| Formula | Space group | System | Functional | Result |
|---|---|---|---|---|
| AgMg<sub>2</sub>GaTe<sub>4</sub> | I-42m | point defect Li<sub>Mg</sub> | r2SCAN+rVV10, against HSE06's band edges | defect's deepest level, from the nearer band edge 0.29 eV; dopant acceptor level above the valence-band top 0.29 eV |
| alacranite (As<sub>8</sub>S<sub>9</sub>) | - | point defect H<sub>i</sub> | r2SCAN+rVV10, against HSE06's band edges | defect's deepest level, from the nearer band edge 0.96 eV; defect's donor level, below the conduction-band bottom 0.96 eV; defect's acceptor level, above the valence-band top 1.44 eV; formation energy of interstitial H⁺ at the valence-band top 0.20 eV |